Simulation summary

We ran r2SCAN on Ag4Zn5Ga (P4/mmm) and found that its plasma frequency is 8.17 eV, its rms Fermi velocity is 12.0 ×10⁵ m/s, its resistivity times mean free path is 9.69 ×10⁻¹⁶ Ω m², its lowest plasma frequency is 7.91 eV, its highest plasma frequency is 8.30 eV and its resistivity times mean free path along best axis is 9.14 ×10⁻¹⁶ Ω m².